| formula | space group | method | 44 component of the elastic stiffness tensor in Voigt notation [GPa] | 55 component of the elastic stiffness tensor in Voigt notation [GPa] | 66 component of the elastic stiffness tensor in Voigt notation [GPa] | 14 component of the elastic stiffness tensor in Voigt notation [GPa] | 15 component of the elastic stiffness tensor in Voigt notation [GPa] | 16 component of the elastic stiffness tensor in Voigt notation [GPa] |
|---|---|---|---|---|---|---|---|---|
| C22H26F4I2N4O2 | P-1 | r2SCAN+rVV10 | 10.5 | 13.0 | 4.1 | -5.3 | 4.1 | -1.1 |